According to r2SCAN+U, Reuss's bound at 300 K, CuB4O7 (Cmcm) has a Reuss bulk modulus at 300 K by r2SCAN+U of 206.7 GPa.